We ran DD-r²SCANH on Si$_{2}$Ge$_{2}$N$_{4}$SO (space group Cm) (1 + 1 superlattice) and found that its theoretical band gap is 5.7 eV. When Rb$_{2}$Cd$_{3}$(SO$_{4}$)$_{3}$(OH)$_{2}$·2H$_{2}$O (space group Cmc2$_{1}$) is calculated with r2SCAN, the volume is 13 Å³/atom.